Formula & Symmetry & Method & Result \\
\hline
NiHfTa$_2$O$_8$ & P2 & DFT (PBE) & unit cell volume 140.9 Å³; number of atoms in the cell 12; volume per atom 11.74 Å³ \\
HfTa$_3$Nb$_3$C$_7$ & R3m & DFT (PBEsol) & unit cell volume (hexagonal axes, Z = 3) 468.0 Å³ \\
hexagonal tungsten monocarbide & P$\bar{6}$m2 & DFT (r2SCAN) & unit cell volume 20.84 Å³; number of atoms in the cell 2 \\
SrMg$_2$Zn$_2$Sn$_2$ & R$\bar{3}$m & DFT (r2SCAN) & unit cell volume (hexagonal axes, 21 atoms) 497.9 Å³; volume per atom 23.71 Å³ \\
Zn2Au4LaMg & R-3m & PET-MAD-S 1.6 (machine-learned potential) & unit cell volume (hexagonal axes) 467.7 Å³; number of atoms in the cell 24 \\
Ta$_3$NbZn$_4$ & I4mm & DFT (r2SCAN) & unit cell volume 265.8 Å³; number of atoms in the cell 16 \\
TaNbN & P4/nmm & PET-MAD-S 1.6 (machine-learned potential) & unit cell volume (Z = 2) 78.21 Å³ \\
hexagonal-diamond germanium & - & DFT (LDA) & unit cell volume (4 atoms) 88.89 Å³; volume per atom 22.22 Å³ \\